When RhIrPt2 (R3m) is calculated with r2SCAN meta-GGA, the total DOS at the Fermi energy calculated with SOC is 1.40 per eV per atom and the E_coh (SOC) is 5.48 eV per atom. When MgGe2 (#166) is calculated with r2SCAN meta-GGA, the R(450 nm) is 50 %, the R(550 nm) is 47 %, the R(633 nm) is 43 % and the R(650 nm) is 43 %. We ran DFT (PBEsol) on AuInGeSe2S2 (C2) (-1.6% uniaxial strain along [100]) and found that its hole effective mass (harmonic mean over directions) is 0.183 m_e, its E_strained − E_unstrained is 1.767 meV/atom and its stress along the uniaxial loading direction (positive for tension) is -1.447 GPa. When SrAuZn2In (Imm2) is calculated with r2SCAN meta-GGA, the imaginary part of the interband dielectric function at 3 eV is 7.1 and the imaginary part of the interband dielectric function at 5 eV is 4.7. We ran r²SCAN+rVV10 on SrHfO3(001) (orthorhombic perovskite structure) covered by Pt(001) (remark: this method failed a lab check: a work of adhesion's change between two substrates) and found that its ideal work of separation (W_sep) is 1.68 J m⁻², its W_ad (capped at 2γ_metal) is 1.68 J m⁻² and its Young contact angle θ_Y is 109 deg. When Sr2GeTe2S2 (P21/m) (at 300 K) is calculated with r²SCAN+rVV10, the lattice component of thermal conductivity (κ_l) is 0.68 W/m·K, the κ_L (isotopically pure) is 0.68 W/m·K, the phonon thermal conductivity for a grain size of 100 nm is 0.55 W/m·K, the phonon thermal diffusivity D_ph is 0.50 mm²/s, the volumetric heat capacity at constant volume is 1.36 MJ/(m³ K) and the C_v-weighted anharmonic phonon linewidth as % of frequency is 5.2. We ran Boltzmann equation in PET-OMat, on a structure that the potential relaxed and DFT didn't on HfRu2P2 (#62) (temperature: 300) and found that its average κ_L at room temperature (MLIP, BTE) is 5.79 W/m·K, its largest eigenvalue of the κ_l tensor at room temperature (MLIP + BTE) is 6.48 W/m·K, its lattice thermal conductivity along the least conductive direction at room temperature (BTE, machine-learned potential) is 5.19 W/m·K, its lattice thermal conductivity anisotropy ratio κ_max/κ_min at room temperature (BTE, machine-learned potential) is 1.25, its average lattice thermal conductivity without isotope scattering at room temperature from the Boltzmann transport equation with a machine-learned interatomic potential is 5.87 W/m·K and its mean relative phonon linewidth at room temperature (BTE, machine-learning potential) is 1.25 %. When FeTa3O6F6 (#2) is calculated with r²SCAN+U+rVV10, the magnetization M is 0.0 Bohr magnetons per atom. We ran r2SCAN meta-GGA on Y4ZnPSe2 (P2/m) and found that its ρλ product along the least favorable axis is 34.6 ×10⁻¹⁶ Ω m². We ran HSE06 hybrid DFT on the (100) facet of SrLaO2(O2) (#8) (terminated by O over O, O and Sr, from the bulk band edges) and found that its valence band maximum below the vacuum level is 6.1 eV. We ran r2SCAN meta-GGA on TaSi2C3 (#186) and found that its crystallographic density D_x is 6.504 g cm⁻³, its mean nearest-neighbor separation is 1.931 Å, its unit-cell parameter a is 3.160 Å, its cell length c is 16.13 Å and its avg. NN distance at the Ta site (4 neighbors) is 2.070 Å. We ran r2SCAN meta-GGA on the (11-20) facet of Mn6TeO12 (#148) and found that its valence band maximum below the vacuum level is 5.6 eV. We ran PBEsol+DMFT on NbS2 (#166) (under an applied pressure of 1.5 GPa) and found that its largest screened d-shell local moment in the paramagnetic phase is 0.158 μB, its largest instantaneous d-electron local moment is 1.674 μB and its m*/m_band is 1.108. We ran r²SCAN+rVV10 on NaAg3Cl4 (#121) and found that its CBM effective mass is 0.33 m_e. When TaNi2Se3 (#11) is calculated with r²SCAN+rVV10, the exfoliation energy (E_exf) is 22.8 meV/Å^2, the per-atom exfoliation energy is 69 meV/atom, the N(E_F) of the monolayer is 0.36 per eV per atom, the monolayer WF is 5.06 eV and the layer thickness z_max − z_min from atomic coordinates is 3.58 Å. When MgMoO4 (#13) is calculated with r2SCAN meta-GGA, the abs(C_Q) for Mo is 6.41 MHz and the highest Mo NQR frequency is 1.92 MHz. When Nb3AuN (#63) is calculated with r2SCAN meta-GGA, the ⟨ε_2^inter⟩ (800–2500 nm) is 43. We ran r2SCAN meta-GGA on a neutral cobalt monovacancy (V(Co)) in FeCo3 (#123) (2g position, fractional coordinates 0, 0, 0.38, Co-rich chemical potential) and found that its energy of formation is 1.6 eV. We ran r²SCAN with spin–orbit coupling on RbK2Ag3Bi2 (R-3m) and found that its valence-band spin splitting is 0.00 meV, its valence-band linear Rashba/Dresselhaus spin-splitting coefficient is 0.00 eV Å, its spin splitting of the conduction band is 0.00 meV and its CB spin-splitting coefficient α is 0.00 eV Å. When Ag3PdF8 (#166) is calculated with r2SCAN meta-GGA, the mean-field transition temperature T_MF is 226 K, the T_CW is 134 K and the magnon bandwidth is 1660 meV. When SrNiCo2F8 (#10) is calculated with HSE06 hybrid DFT, the calculated smallest direct gap is 5.16 eV. We ran r2SCAN meta-GGA on a neutral O vacancy in PbSm2ZrO7 (P2/c) (O-rich) and found that its energy of formation is 2.2 eV. We ran r²SCAN with spin–orbit coupling on SrPdO3 (#63) and found that its valence-band spin splitting is 0.00 meV, its valence-band linear Rashba/Dresselhaus spin-splitting coefficient is 0.00 eV Å, its spin splitting of the conduction band is 0.00 meV and its CB spin-splitting coefficient α is 0.00 eV Å. When Ni13Al2 (P-1) is calculated with r2SCAN meta-GGA, the second-order elastic constant C45 is -10.8 GPa, the second-order elastic constant C46 is 3.8 GPa and the second-order elastic constant C56 is 9.8 GPa. We ran r2SCAN meta-GGA on NaY(PO4)F (#12) and found that its hull distance is 2 meV/atom, its cohesive energy of the solid is 5.81 eV per atom and its crystallographic density D_x is 3.90 g cm⁻³. We ran r2SCAN meta-GGA on Zr2CoPt9 (#123) and found that its size of the spin moment per cobalt atom with spin-orbit interaction included is 2.41 μB. We ran r²SCAN+rVV10 on BN(0001) (layered boron nitride structure) covered by K(110) and found that its equilibrium interfacial distance d_0 is 4.06 Å. When RbUI2Br8 (#2) is calculated with HSE06 hybrid DFT, the calculated energy band gap is 2.2 eV. We ran r2SCAN meta-GGA on Ta2VB6 (P6/mmm) and found that its g(E_F) is 0.29 per eV per atom. When Pt2GaCrO8 (#65) is calculated with r2SCAN meta-GGA, the second-order elastic constant C44 is 142 GPa, the second-order elastic constant C55 is 81.6 GPa and the second-order elastic constant C66 is 27.3 GPa. We ran r2SCAN meta-GGA on NaRuPb2O6 (#14) and found that its density of electronic states g(E) within roughly 0.4 eV on either side of the Fermi level is 0.210 states/eV per atom, its spin polarization around the Fermi energy is -0.77 % and its maximum site-projected spin moment is 1.205 μB. We ran r2SCAN meta-GGA on ScAuZn2 (F-43m) and found that its calculated energy band gap is 0.0 eV.